- trigonal strontium magnesium hydride Sr₂MgH₆ in P3̄m1: vdW-DF-cx (remark: doubtful) mh* (harmonic average over directions) 0.836 m0
- TlI (010) covered by Cu₂ZnGeSe₄ (101): r2SCAN+rVV10 with HSE06 band edges valence band offset (Cu₂ZnGeSe₄ relative to TlI) 0.79 eV
- AgMn2InS4 in I-42m: HSE calculated Eg 2.64 eV
- rhombohedral niobium chromium carbide NbCr₄C₃ in R3̄m, double counting: fixed, bands: pbesol, kelvin: 600: PBEsol+DMFT at 600 K with a fixed double counting, paramagnetic calculated paramagnetic-phase band gap from dynamical mean-field theory 0.0 eV, m*/m_band (DMFT) 1.76, γ per formula unit (DMFT) 32.7 mJ/(mol K²), maximum persistent local magnetic moment along one axis in the paramagnetic state (DMFT) 0.85 Bohr magnetons, largest single-axis instantaneous local moment from dynamical mean-field theory 2.16 Bohr magnetons
- Ga₂AsP (100) [zincblende (110)] covered by Ca₂V₂O₇ (001): r2SCAN+rVV10 with HSE06 band edges valence band offset (Ca₂V₂O₇ relative to Ga₂AsP) -3.71 eV, conduction band offset (Ca₂V₂O₇ relative to Ga₂AsP) -0.965 eV
- tetragonal magnesium nickel rhodium boride MgNi₂RhB in P4/mmm: r²SCAN ρλ figure of merit along the worst transport axis 133 ×10⁻¹⁶ Ω m²
- FeCo2Pt4Ni in P2/m: PET-OMat-S (machine-learned potential) bulk modulus B 84 GPa
- YbB6 in Pm-3m: r²SCAN plasma frequency 1.57 eV, root-mean-square Fermi velocity 2.14 ×10⁵ m/s, electrical resistivity times electron MFP 53.1 ×10⁻¹⁶ Ω m²
- M-type YTaO₄: r²SCAN magnetic moment per atom 0.00 μB/atom
- hexagonal zirconium ruthenium telluride Zr₆RuTe₂ in P6̄2m: r²SCAN a-axis resistivity at 300 K 140 μΩ cm, electrical resistivity along the c axis at 300 K 30 μΩ cm
- Ta5Ru in Cmmm: r²SCAN intrinsic resistivity at 300 K 14.2 μΩ cm
- orthorhombic yttrium rhodium germanide YRh₃Ge₂ in Imma: r²SCAN ρλ figure of merit along the worst transport axis 88.4 ×10⁻¹⁶ Ω m²
- tetragonal Be₂GeSiP₄ in I4̄, Li replacing Be (LiBe), site 2c at 0 0.5 0.25, in the growth that favours it most: r2SCAN with HSE06 band edges defect formation energy of the 0 charge state for EF at the valence band edge 1.78 eV, defect formation energy of the -1 charge state for EF at the valence band edge 1.84 eV
- Ca3CoC4 in C2/m: GGA-PBEsol ΘD (elastic) 442.4 K
- monoclinic Cu₅SnO₄(BO₃)₂ in P2₁/c, neutral missing O atom (VO), site 4e at 0.09 0.11 0.41, O-rich: r²SCAN formation energy before relaxation 3.54 eV, total magnetic moment change ΔM 0.0 Bohr magnetons
- hexagonal tungsten rhenium osmium carbide WRe₂Os₂C₂ in P6₃/mmc: r²SCAN density ρ 19.07 g/cm³, energy relative to competing phases 50 meV per atom, cohesion energy 7.85 eV/atom, Fermi-level density of states 0.27 per eV per atom
- orthorhombic barium gadolinium silver selenide BaGdAgSe₃ in Cmcm: HSE calculated Eg 2.08 eV
- tetragonal intermetallic Ti₄NiPd in P4/mmm: r²SCAN interband ε2 at 0.5 eV 59, interband ε2 at 0.75 eV 44, interband ε2 at 1 eV 39, interband ε2 at 1.25 eV 40, interband ε2 at 1.5 eV 36, interband ε2 at 2 eV 24
- Sr2ZnO3 in Immm, N substituting for O (next to 1 Zn), 1 in 15: GGA-PBEsol energy of substitution 5.02 eV
- monoclinic Ba₄TeS₅ in C2/m: r2SCAN+rVV10 largest atom-resolved magnetic moment 0.19 Bohr magnetons, magnitude of the spin polarisation P at the Fermi energy 0.00 %
- tetragonal zinc beryllium selenide ZnBeSe₂ in I4̄2d, Zn antisite on the Se site (ZnSe), in the growth that favours it most: r2SCAN with HSE06 band edges defect formation energy of the +2 charge state for EF at the valence band edge 0.08 eV, defect formation energy of the +1 charge state for EF at the valence band edge 1.49 eV, defect formation energy of the 0 charge state for EF at the valence band edge 3.30 eV, defect formation energy of the -1 charge state for EF at the valence band edge 5.74 eV, defect formation energy of the -2 charge state for EF at the valence band edge 8.93 eV, defect formation energy of the -3 charge state for EF at the valence band edge 12.62 eV
- hexagonal rubidium manganese bromide RbMnBr₃ in P6₃/mmc: r2SCAN+U+rVV10 electron band mass 3.40 m0
- ordered zinc-blende InGaAs₂, Pᵢ diffusion, charge state +1: r²SCAN migration energy barrier Em within the (0 0 1) plane 0.84 eV
- rhombohedral zinc aluminum selenide Zn₃Al₂Se₆ in R3, free carriers (electrons): HSE06 with spin–orbit coupling maximum PF/τ at 300 K 1.7 ×10¹⁰ W/(m K² s), maximum PF/τ at 600 K 4.6 ×10¹⁰ W/(m K² s), maximum PF/τ at 900 K 14 ×10¹⁰ W/(m K² s)
- cubic intermetallic VNi₂Ga in Fm3̄m: r2SCAN+rVV10 average DOS within approximately ±0.2 eV of the Fermi level 0.771 states/eV per atom, mean Fermi speed 2.645 10⁵ m/s
- BaSrZrTiO6 in F-43m, +4.5% uniaxial strain along [001], other dimensions held: GLLB-SC calculated Eg 4.48 eV
- Ag2HgSiTe4 in Pmn21: GGA-PBEsol volume per atom 30.5 A^3/atom
- monoclinic strontium indium tantalum oxide Sr₂InTaO₆ in C2/m, Co replacing Ta (CoTa): r2SCAN with HSE06 band edges acceptor level (-/0) above Ev 1.70 eV, acceptor level (-/0) below Ec 4.02 eV, double acceptor level (2-/-) above Ev 2.57 eV, double acceptor level (2-/-) below Ec 3.15 eV, triple acceptor level (3-/2-) above Ev 3.79 eV, triple acceptor level (3-/2-) below Ec 1.93 eV
- CuAgAuAl in F-43m: r²SCAN density of electronic states at εF 0.25 per eV per atom
- C2/m Nb2Se(100) on P63mc AlN(10-10): r2SCAN+rVV10 shortest distance across the interface 2.19 Å, potential step due to the interface dipole -0.123 eV
- hexagonal scandium indium antimonide Sc₁₀In₃Sb₃ in P6̄2m: r²SCAN magnetic moment per atom 0.08 μB/atom
- HfZr9Sn2 in P4/mmm: r²SCAN ρλ figure of merit along the worst transport axis 18.8 ×10⁻¹⁶ Ω m²